Calculated properties

ScZr2Ni in P4mm, #99 was studied in r²SCAN, where its energy above hull equals 93 meV/atom, its cohesive energy equals 5.19 eV/atom, its states at Fermi level equals 1.07 per eV per atom, its unenhanced Sommerfeld coefficient equals 10.12 mJ/(mol K²) and its density equals 6.00 g/cm³.

Sc3Ag2Ga4 in C2/m, #12 was studied in r²SCAN, where its energy above hull equals 4 meV/atom, its cohesive energy equals 3.77 eV/atom, its states at Fermi level equals 0.54 per eV per atom, its unenhanced Sommerfeld coefficient equals 11.34 mJ/(mol K²) and its density equals 6.38 g/cm³.

Ca4Ag2AuIn in R-3m was studied in r²SCAN, where its energy above hull equals 20 meV/atom, its cohesive energy equals 2.98 eV/atom, its states at Fermi level equals 0.42 per eV per atom, its unenhanced Sommerfeld coefficient equals 8.00 mJ/(mol K²), its density equals 5.63 g/cm³ and its formation energy with spin-orbit coupling equals -0.500 eV/atom.

Within r²SCAN, MgMoPd6 in P4/mmm, #123 is found to have an energy above hull of 5 meV/atom, a cohesive energy of 4.28 eV/atom, a states at Fermi level of 0.34 per eV per atom, an unenhanced Sommerfeld coefficient of 6.40 mJ/(mol K²) and a density of 10.5 g/cm³.

Within r²SCAN, Mn2NiPd8 in C2/m is found to have an energy above hull of 40 meV/atom, a cohesive energy of 4.23 eV/atom, a states at Fermi level of 0.59 per eV per atom, an unenhanced Sommerfeld coefficient of 15.2 mJ/(mol K²) and a density of 10.54 g/cm³.

Within r²SCAN, VNi6Cu2 in P-62m, #189 is found to have an energy above hull of 117 meV/atom, a cohesive energy of 4.47 eV/atom, a states at Fermi level of 0.65 per eV per atom, an unenhanced Sommerfeld coefficient of 13.77 mJ/(mol K²) and a density of 8.93 g/cm³.

Measurements on Ti0.6Mo0.4 (alloy, Im-3m) find a Sommerfeld coefficient of 6.1 mJ/(mol K²) (quenched, nominal composition, low-temperature specific heat). Ti3Mo2 in I4/mmm, #139 was studied in r²SCAN, where its energy above hull equals 77 meV/atom, its cohesive energy equals 5.09 eV/atom, its states at Fermi level equals 1.42 per eV per atom, its unenhanced Sommerfeld coefficient equals 16.70 mJ/(mol K²) and its density equals 6.87 g/cm³.

Within r²SCAN, NiPdCuSn in F-43m is found to have an energy above hull of 69 meV/atom, a cohesive energy of 4.17 eV/atom, a states at Fermi level of 0.44 per eV per atom, an unenhanced Sommerfeld coefficient of 4.20 mJ/(mol K²), a density of 10.11 g/cm³ and a formation energy with spin-orbit coupling of -0.193 eV/atom.

Within r²SCAN, VSn in P6/mmm, #191 is found to have an energy above hull of 7 meV/atom, a cohesive energy of 4.09 eV/atom, a states at Fermi level of 0.40 per eV per atom, an unenhanced Sommerfeld coefficient of 1.88 mJ/(mol K²), a density of 6.88 g/cm³ and a formation energy with spin-orbit coupling of -0.120 eV/atom.

Within r²SCAN, CuZnRhO4 in Imma, #74 is found to have an energy above hull of 30 meV/atom, a cohesive energy of 4.23 eV/atom, a states at Fermi level of 0.15 per eV per atom, an unenhanced Sommerfeld coefficient of 2.52 mJ/(mol K²) and a density of 6.63 g/cm³.

Within r²SCAN, CaAg3In2 in C2/m, #12 is found to have an energy above hull of 34 meV/atom, a cohesive energy of 2.84 eV/atom, a states at Fermi level of 0.35 per eV per atom, an unenhanced Sommerfeld coefficient of 4.92 mJ/(mol K²) and a density of 7.47 g/cm³.

Co13Ga3 in Amm2 was studied in r²SCAN, where its energy above hull equals 49 meV/atom, its cohesive energy equals 4.39 eV/atom, its states at Fermi level equals 0.46 per eV per atom, its unenhanced Sommerfeld coefficient equals 17.4 mJ/(mol K²) and its density equals 8.92 g/cm³.